DFT results

Formula & Space group & Method & Result \\
\hline
Sn3C2Si3 & P3m1 & AM05 & unit-cell volume 141.1 Å³; number of atoms in the cell 8; volume per atom 17.64 Å³ \\
Ti3Te & Cmcm & PBEsol & volume of the unit cell 287.0 Å³; number of formula units Z 4; volume per atom 17.94 Å³ \\
Pt₆NiFe₅ & Cmmm & r2SCAN & cell volume 331.7 Å³; number of formula units Z 2 \\
Co₄PtHf & F-43m & PBEsol & unit cell volume (24 atoms) 299.0 Å³ \\